First-principles data

Formula  Symmetry  Functional  Calculated E_CBM − E_VBM in the gapped spin channel [eV]
SrCu7F12  #204  DFT (r2SCAN)  1.47
Ni3Cr2V(PO4)6  #146  r2SCAN+U  1.50